DFT results

Formula; Symmetry; Method; Bulk modulus [GPa]
FeGa2Se3S; P1; r2SCAN; 43
MnAl3N4; Pm; r2SCAN; 195
ordered Hf0.2Zr0.8Zn; P4/mmm; PBEsol; 120
MoCd7As16; I222; r2SCAN; 44
Ho5Au2Sb; I4/mcm; r2SCAN; 73
ZrNb3C4; R-3m; r2SCAN; 291
Zr8N7; C2/m; r2SCAN; 237
Sr2MnPd3Ge4; P-4m2; r2SCAN; 85